Computed values

Mg2CuGa [P21/m]
functional: r²SCAN
interband contribution to ε2 at 0.5 eV: 84
interband contribution to ε2 at 0.75 eV: 47
interband contribution to ε2 at 1 eV: 34
interband contribution to ε2 at 1.25 eV: 23
interband contribution to ε2 at 1.5 eV: 22
interband contribution to ε2 at 2 eV: 25

Sr2PtAg [P21/m]
functional: r²SCAN
interband contribution to ε2 at 0.5 eV: 31
interband contribution to ε2 at 0.75 eV: 16
interband contribution to ε2 at 1 eV: 9.3
interband contribution to ε2 at 1.25 eV: 11
interband contribution to ε2 at 1.5 eV: 15
interband contribution to ε2 at 2 eV: 14

Sc4Pd2Cu3 [C2/m]
functional: r²SCAN
interband contribution to ε2 at 3 eV: 9.9
interband contribution to ε2 at 5 eV: 9.4

WCrIr6 [P4/mmm]
functional: r²SCAN
interband contribution to ε2 at 3 eV: 32
interband contribution to ε2 at 5 eV: 10

ScZrAu2 [Pm]
functional: r²SCAN
interband contribution to ε2 at 0.5 eV: 43
interband contribution to ε2 at 0.75 eV: 51
interband contribution to ε2 at 1 eV: 38
interband contribution to ε2 at 1.25 eV: 30
interband contribution to ε2 at 1.5 eV: 25
interband contribution to ε2 at 2 eV: 18

HfRhZn3 [P21/m]
functional: r²SCAN
interband contribution to ε2 at 3 eV: 17
interband contribution to ε2 at 5 eV: 8.8

Sr2Ni3PdGe4 [P-4m2]
functional: r²SCAN
interband contribution to ε2 at 0.5 eV: 71
interband contribution to ε2 at 0.75 eV: 58
interband contribution to ε2 at 1 eV: 34
interband contribution to ε2 at 1.25 eV: 26
interband contribution to ε2 at 1.5 eV: 15
interband contribution to ε2 at 2 eV: 9.4

LaIrPd2Al4 [R-3m]
functional: r²SCAN
interband contribution to ε2 at 3 eV: 8.4
interband contribution to ε2 at 5 eV: 7.8